Simulation summary

r2SCAN run on α-NaAlO₂ finished: modulus of rigidity (G) = 107 GPa, tensile modulus = 260 GPa
r2SCAN run on Ti₅CoSb₂ (I4/mcm) finished: partial DOS of Ti 3d states at EF per eV and Ti atom = 1.20, partial DOS of Co 3d states at EF per eV and Co atom = 0.67, partial DOS of Sb 5s states at EF per eV and Sb atom = 0.010, partial DOS of Sb 5p states at EF per eV and Sb atom = 0.072
r2SCAN with spin–orbit coupling run on Sc₂(SeO₃)₃ (P6₃/m), p-type transport (remark: The holes are so heavy that they may hop rather than move in bands, which the calculation assumes) finished: (PF/τ)_max (300 K) = 11 ×10¹⁰ W/(m K² s), (PF/τ)_max (600 K) = 10 ×10¹⁰ W/(m K² s), (PF/τ)_max (900 K) = 9.9 ×10¹⁰ W/(m K² s)
r2SCAN run on full-Heusler LuNi₂Sn (110) surface, outermost layer LuNi₂Sn, subsurface LuNi₂Sn finished: isotropic part of the surface stress tensor (positive for tension) = 3.0 N/m
rVV10 run on SnPbSi2S6 (P312) (remark: doubtful: the gap is so narrow that the bands may be inverted) finished: effective mass of electrons = 0.47 m₀
r2SCAN run on Sc5Mg2Cu2In (P4/mbm) finished: ωp = 3.01 eV, rms electron group velocity at EF = 2.87 ×10⁵ m/s, electrical resistivity times electron MFP = 17.5 ×10⁻¹⁶ Ω m², minimum plasma energy ħω_p = 1.94 eV, maximum Drude plasma frequency = 4.44 eV, ρλ product along the best axis = 8.91 ×10⁻¹⁶ Ω m²
r2SCAN run on SrLaPt2Ge4 (Amm2) finished: K0 = 93 GPa
r2SCAN run on Yb(SeO3)Cl (Pnma) finished: E above hull = 0.0 meV/atom, cohesive energy Ec = 4.41 eV/atom, theoretical density = 5.18 g/cm^3, energy of formation including the spin-orbit interaction = -2.036 eV/atom
r2SCAN+rVV10 run on HfSbTe (Immm) finished: computed band gap with SOC = 0.00 eV
r2SCAN+rVV10 run on BaTiO₃ (11-20) [R3m] on an AlInP₂ (100) [P-4m2] [zincblende (110)] substrate finished: ideal work of separation = 1.66 J m-2, shortest interatomic distance across the interface = 1.83 Å, dipole potential step across the interface = -2.49 eV
r2SCAN run on LaMgPt₂Ge₂ (P-3m1) finished: abs(CQ) for Mg = 3.52 MHz, highest-frequency Mg NQR line = 1.06 MHz, main component Vzz of the EFG tensor at Ge = 8.12 ×10²¹ V/m², (Vxx − Vyy)/Vzz at the Ge site = 0.00, abs(CQ) for Ge = 38.5 MHz, highest-frequency Ge NQR line = 6.41 MHz
r2SCAN+D3(BJ) run on Eu₄PdCuZn₂ (P-6m2) finished: E_f = -0.3 eV/atom
r2SCAN run on InRh₄S₈ (F-43m) finished: elastic constant C11 = 97.1 GPa, elastic constant C12 = 69.2 GPa, elastic constant C44 = 29.7 GPa
r2SCAN run on Y₃RhGe₃ (C2/m) finished: main component Vzz of the EFG tensor at Rh = 5.01 ×10²¹ V/m², (Vxx − Vyy)/Vzz at the Rh site = 0.50
r2SCAN shifted to the HSE06 gap run on LaAmZr2O7 (Imma) finished: direct absorption edge (α = 1 μm⁻¹) = 3.34 eV, computed offset of the absorption onset above the band gap = 0.11 eV, direct absorption edge (α = 10 μm⁻¹) = 3.79 eV, coefficient of direct absorption for 589 nm light = 0.00 per μm, theoretical maximum power conversion efficiency of a 0.5 μm thick solar cell from direct absorption = 1.6 %
r2SCAN+U run on CaSc₂VO₆ (P1) finished: calcium phonon band centre = 234 cm-1, scandium phonon band centre = 280 cm-1, vanadium phonon band centre = 302 cm-1, oxygen phonon band centre = 420 cm-1
r2SCAN+U run on Eu2Mo2O7 (R-3m) finished: partial DOS of Eu 5d states at EF per eV and Eu atom = 0.031, partial DOS of Eu 4f states at EF per eV and Eu atom = 3.27, partial DOS of Mo 4d states at EF per eV and Mo atom = 0.063, partial DOS of O 2p states at EF per eV and O atom = 0.099
r2SCAN+rVV10 run on NbOBr₂Cl (C2) finished: occupation n_3p per Cl atom = 5.3, centre of gravity of the occupied Cl 3p states with respect to the top of the valence band = -2.06 eV
r2SCAN with spin–orbit coupling run on TiMnIr₂ (Fm-3m) finished: m_orb(Ti) for M ∥ a = 0.004 μ_B, m_orb(Mn) for M ∥ a = 0.031 μ_B, m_orb(Ir) for M ∥ a = 0.031 μ_B
HSE06 run on fluorite ThO₂ finished: computed lowest direct bandgap = 6.23 eV, computed band gap with SOC = 6.10 eV; vs experimental value: band gap 5.75 eV
r2SCAN+rVV10 run on La6Si2BiTe3 (C2/m) finished: E_f = -1.5 eV/atom
r2SCAN run on BaAu₄Ga₂Al (R-3m) finished: E_f = -0.4 eV/atom
r2SCAN+rVV10 run on Tl₃GeTe₃ (P-1) finished: mean net atomic charge of Tl from Bader analysis = 0.44 e, mean net atomic charge of Ge from Bader analysis = 0.34 e, mean net atomic charge of Te from Bader analysis = -0.55 e
r2SCAN with spin–orbit coupling run on C₄H₁₄Li₂O₁₂P₄ (C2/c) finished: spin-splitting energy ΔE (VB) = 0.00 meV, valence-band spin-splitting coefficient α = 0.00 eV Å, spin splitting of the conduction band = 0.00 meV, spin-splitting parameter α of the conduction band = 0.00 eV Å